formula, space group, case, functional, E_vac − E_F [eV]
(010) In4Pd2YLa surface, "Amm2, no. 38", 11.4 Å slab, r2SCAN+D3(BJ)-ATM, 3.87